{"formula": "chalcopyrite magnesium silicon arsenide", "xc": "r²SCAN", "E_form [eV per atom]": -0.42}
{"formula": "Sc3Cr2Mn7", "sg": "No. 5", "xc": "r²SCAN", "g(EF) [per eV per atom]": 0.79}
{"formula": "Ag2CdSiTe2Se2", "sg": "No. 5", "case": "(001) surface, half a layer of Cd termination above Te, from the bulk band edges", "xc": "HSE06", "surface electron affinity χ [eV]": 4.34}
{"formula": "CuAu2TaSe4", "sg": "No. 111", "xc": "r²SCAN", "incompressibility [GPa]": 34}
{"formula": "C11b TaNi2", "xc": "r²SCAN", "calculated band-gap energy [eV]": 0.00}
{"formula": "MgNiO3", "sg": "R-3", "case": "at 600 K", "xc": "r2SCAN+U", "κL along a [W m⁻¹ K⁻¹]": 12, "phonon thermal conductivity along b [W m⁻¹ K⁻¹]": 12, "LTC along the c-axis [W m⁻¹ K⁻¹]": 8.6}
{"formula": "C10H13ClO2", "sg": "P21", "xc": "r2SCAN+rVV10", "C46 [GPa]": 1.2}
{"formula": "HoMgNi2As2", "sg": "No. 164", "case": "double counting: fixed, bands: r2scan, kelvin: 600", "xc": "r2SCAN+DMFT at 600 K with a fixed double counting, paramagnetic", "remark": "4f levels left out; 4f moments left out", "DMFT spectral gap in the paramagnetic state [eV]": 0.0, "DMFT mass enhancement 1/Z": 1.30, "Sommerfeld constant per formula unit calculated within DMFT [mJ/(mol K²)]": 8.8, "maximum persistent local moment μ_loc (one Cartesian component, paramagnetic DMFT) [Bohr magnetons]": 0.10, "largest single-axis instantaneous local moment from dynamical mean-field theory [Bohr magnetons]": 0.92}
{"formula": "Cu6GeWSe8", "sg": "No. 186", "xc": "r²SCAN", "energy separation between the two highest valence bands [eV]": 0.00}
{"formula": "Ti0.88Ta0.12O2.06 glass", "xc": "r2SCAN+rVV10", "remark": "a learned potential made the glass; this method failed its lab check; its conductivities tend to be low", "Allen–Feldman thermal conductivity κAF at 300 K [W m⁻¹ K⁻¹]": 1.08, "300 K thermal diffusivity [mm²/s]": 0.414}
{"formula": "HfPd4Zn2Sn", "sg": "No. 123", "xc": "r²SCAN", "λ_dip (reflectance) [nm]": 610, "R_min at the reflectivity dip [%]": 43}
{"formula": "PtIn6Ge2O9", "sg": "Fm-3m", "case": "electrons", "xc": "r2SCAN + spin-orbit coupling", "largest ratio of power factor to scattering time at 300 K [×10¹⁰ W/(m K² s)]": 8.2, "largest ratio of power factor to scattering time at 600 K [×10¹⁰ W/(m K² s)]": 24, "largest ratio of power factor to scattering time at 900 K [×10¹⁰ W/(m K² s)]": 42}